Computed values

According to PBEsol, orthorhombic NaTa$_3$O$_8$ (space group Pmmn, no. 59) has a unit-cell volume of 342.8 Å³ and a number of atoms in the cell of 24.
At the r²SCAN+rVV10 level, CrB2O6 (space group P21) shows a unit-cell volume of 194.2 Å³ and a number of atoms in the cell of 18.
At the PBEsol level, rutile niobium dioxide shows a unit-cell volume (Z = 2) of 69.51 Å³.
According to r2SCAN, tetragonal Zr$_4$MnNi (space group I422, no. 97) has a unit-cell volume (12 atoms) of 230.4 Å³ and a volume per atom of 19.20 Å³.
At the r²SCAN+rVV10 level, YBe3As3 (space group R-3) shows a unit-cell volume (hexagonal axes, Z = 6) of 745.9 Å³ and a volume per atom of 17.76 Å³.
According to rMS-RPBEl, tetragonal FrRbK$_2$OBr$_2$ (space group I4mm, no. 107) has a unit-cell volume (14 atoms) of 562.7 Å³.
At the r2SCAN level, Rh2ZnTe (space group I4/mmm) shows a unit-cell volume (16 atoms) of 307.7 Å³.
According to PBEsol, orthorhombic Zr$_3$Co$_4$Si$_4$ (space group Immm, no. 71) has a unit-cell volume of 302.5 Å³, a number of formula units Z of 2 and a volume per atom of 13.75 Å³.
At the PET-MAD-S 1.6 (machine-learned potential) level, NbW2 (space group P-3m1) shows a unit-cell volume (3 atoms) of 49.87 Å³.
At the LDA level, FeSi-type ruthenium monosilicide shows a unit-cell volume (Z = 4) of 101.6 Å³ and a volume per atom of 12.70 Å³.
At the PBE level, trigonal MgTaNbO$_6$ (space group P3, no. 143) shows a unit-cell volume of 108.2 Å³ and a number of formula units Z of 1.
According to PET-OMat-S (machine-learned potential), tetragonal Ca$_2$Bi (space group I4/mmm, no. 139) has a unit-cell volume (12 atoms) of 405.3 Å³ and a volume per atom of 33.77 Å³.